rhombohedral Ge$_{4}$As$_{2}$Te$_{7}$ (0001)/monoclinic MnPS$_{3}$ (001); r2SCAN+rVV10; d$_{min}$ (film–substrate) 3.60 Å
cubic LaMg (110)/monoclinic Cu$_{2}$SnS$_{3}$ (010); r2SCAN+rVV10; d$_{min}$ (film–substrate) 2.35 Å; potential step due to the interface dipole -2.14 eV